DFT results

| formula | space group | system | method | result |
|---|---|---|---|---|
| GaInO<sub>3</sub> II | - | Mg dopant on an In site (MgIn) | DD-RSH-CAM | 300 K emission peak width (FWHM) for capture of a CBM electron by the 0 charge state 0.71 eV |
| FeSbSe | #14 | O dopant on a Se site (OSe) | r²SCAN with HSE06 band edges | emission FWHM at 300 K for hole capture in charge state +1 0.24 eV |